Task: estimate the r²SCAN result for AgScAs2 in P4/nmm, #129.
Answer: interband ε2 (0.5 eV) 38, interband ε2 (0.75 eV) 22, interband ε2 (1 eV) 17, interband ε2 (1.25 eV) 16, interband ε2 (1.5 eV) 18 and interband ε2 (2 eV) 21

Task: estimate the r²SCAN result for PtRhScY in P4mm, #99.
Answer: interband ε2 (0.5 eV) 51, interband ε2 (0.75 eV) 28, interband ε2 (1 eV) 25, interband ε2 (1.25 eV) 18, interband ε2 (1.5 eV) 15 and interband ε2 (2 eV) 9.2